| Compound | Symmetry | Theory | Result |
|---|---|---|---|
| Pd6In2Te | P-62m | r2SCAN | unscreened Drude plasma energy 3.91 eV; plasmonic figure of merit −ε′/ε″ at 633 nm 0.40; solar-weighted absorptance of an optically thick sample 39 %; visible light transmission (VLT) through a 10 nm film 27 %; spectral width of the hyperbolic regime 0.00 eV; avg. Im ε_inter for λ from 800 to 2500 nm 42 |
| tetragonal ScAu2Al2 | #139 | r2SCAN | unscreened Drude plasma energy 5.84 eV; lowest bare plasma energy over all polarisations 4.78 eV; energy of the lowest-lying plasmon 13.18 eV; plasmonic figure of merit −ε′/ε″ at 633 nm 0.11; solar-weighted absorptance of an optically thick sample 37 %; visible light transmission (VLT) through a 10 nm film 24 % |
| full-Heusler Ni2MnGe | - | r2SCAN | unscreened Drude plasma energy 6.14 eV; energy of the lowest-lying plasmon 16.45 eV; solar-weighted absorptance of an optically thick sample 44 %; visible light transmission (VLT) through a 10 nm film 31 %; avg. Im ε_inter for λ from 800 to 2500 nm 11 |
| monoclinic YPd2In2 | #11 | r2SCAN | unscreened Drude plasma energy 3.56 eV; lowest bare plasma energy over all polarisations 2.41 eV; energy of the lowest-lying plasmon 11.44 eV; plasmonic figure of merit −ε′/ε″ at 633 nm 0.06; solar-weighted absorptance of an optically thick sample 45 %; visible light transmission (VLT) through a 10 nm film 29 % |
| orthorhombic V3Ru5 | #55 | r2SCAN | unscreened Drude plasma energy 3.43 eV; lowest bare plasma energy over all polarisations 3.07 eV; energy of the lowest-lying plasmon 10.98 eV; solar-weighted absorptance of an optically thick sample 34 %; visible light transmission (VLT) through a 10 nm film 6 %; spectral width of the hyperbolic regime 0.00 eV |
| Sr2CuZn4Ge3 | P-4m2 | r2SCAN | unscreened Drude plasma energy 4.14 eV; lowest bare plasma energy over all polarisations 2.98 eV; energy of the lowest-lying plasmon 12.99 eV; solar-weighted absorptance of an optically thick sample 47 %; visible light transmission (VLT) through a 10 nm film 23 %; spectral width of the hyperbolic regime 0.00 eV |
| tetragonal BaZnAl3 | #107 | r2SCAN | unscreened Drude plasma energy 4.54 eV; lowest bare plasma energy over all polarisations 3.53 eV; energy of the lowest-lying plasmon 11.73 eV; solar-weighted absorptance of an optically thick sample 41 %; visible light transmission (VLT) through a 10 nm film 18 %; spectral width of the hyperbolic regime 0.00 eV |
| hexagonal Y3RuIn3Sn2 | #189 | r2SCAN | unscreened Drude plasma energy 1.92 eV; lowest bare plasma energy over all polarisations 1.86 eV; energy of the lowest-lying plasmon 13.37 eV; solar-weighted absorptance of an optically thick sample 50 %; visible light transmission (VLT) through a 10 nm film 22 %; spectral width of the hyperbolic regime 0.00 eV |
| monoclinic Zn4Al3 | #12 | r2SCAN | unscreened Drude plasma energy 8.16 eV; lowest bare plasma energy over all polarisations 7.46 eV; energy of the lowest-lying plasmon 13.85 eV; plasmonic figure of merit −ε′/ε″ at 633 nm 1.1; solar-weighted absorptance of an optically thick sample 16 %; visible light transmission (VLT) through a 10 nm film 8 % |
| orthorhombic LuTaB4 | #71 | r2SCAN | unscreened Drude plasma energy 4.47 eV; lowest bare plasma energy over all polarisations 4.40 eV; energy of the lowest-lying plasmon 21.65 eV; plasmonic figure of merit −ε′/ε″ at 633 nm 0.04; solar-weighted absorptance of an optically thick sample 44 %; visible light transmission (VLT) through a 10 nm film 25 % |
| Mg2Ni5GaB2 | P4/mbm | r2SCAN | unscreened Drude plasma energy 3.96 eV; lowest bare plasma energy over all polarisations 3.06 eV; energy of the lowest-lying plasmon 15.03 eV; plasmonic figure of merit −ε′/ε″ at 633 nm 0.22; solar-weighted absorptance of an optically thick sample 40 %; visible light transmission (VLT) through a 10 nm film 32 % |
| hexagonal Ho2In | #194 | r2SCAN | unscreened Drude plasma energy 2.97 eV; lowest bare plasma energy over all polarisations 2.67 eV; energy of the lowest-lying plasmon 13.16 eV; plasmonic figure of merit −ε′/ε″ at 633 nm 0.08; solar-weighted absorptance of an optically thick sample 47 %; visible light transmission (VLT) through a 10 nm film 32 % |
| W2NiIr | Pmm2 | r2SCAN | unscreened Drude plasma energy 5.32 eV; lowest bare plasma energy over all polarisations 4.11 eV; energy of the lowest-lying plasmon 15.17 eV; solar-weighted absorptance of an optically thick sample 40 %; visible light transmission (VLT) through a 10 nm film 18 %; spectral width of the hyperbolic regime 0.00 eV |
| cubic LaRhP | #198 | r2SCAN | unscreened Drude plasma energy 1.62 eV; energy of the lowest-lying plasmon 14.42 eV; solar-weighted absorptance of an optically thick sample 50 %; visible light transmission (VLT) through a 10 nm film 22 %; avg. Im ε_inter for λ from 800 to 2500 nm 25 |
| hexagonal YVB4 | #191 | r2SCAN | unscreened Drude plasma energy 4.00 eV; lowest bare plasma energy over all polarisations 2.80 eV; energy of the lowest-lying plasmon 20.36 eV; solar-weighted absorptance of an optically thick sample 44 %; visible light transmission (VLT) through a 10 nm film 23 %; spectral width of the hyperbolic regime 0.00 eV |
| hexagonal PbTaSe2 | #187 | r2SCAN | unscreened Drude plasma energy 4.04 eV; lowest bare plasma energy over all polarisations 2.35 eV; energy of the lowest-lying plasmon 17.94 eV; solar-weighted absorptance of an optically thick sample 54 %; visible light transmission (VLT) through a 10 nm film 41 %; spectral width of the hyperbolic regime 0.00 eV |